Calculated properties

Within SevenNet-l3i5 (machine-learned potential), Bi2S2Te (Fmmm) is found to have a volume of the conventional unit cell of 554.6 Å³ and a number of atoms in the cell of 20.

MgSb2F8 (C2/m) was studied in r2SCAN+D3(BJ), where its volume of the conventional unit cell equals 309.7 Å³, its number of formula units Z equals 2 and its volume per atom equals 14.08 Å³.

Within PET-MAD-S 1.6 (machine-learned potential), NbP (Fm-3m) is found to have a volume of the conventional unit cell of 130.7 Å³ and a number of atoms in the cell of 8.

Within HSE06 hybrid DFT, NaAuTe (Cmcm) is found to have a unit cell volume (12 atoms) of 369.2 Å³ and a volume per atom of 30.77 Å³.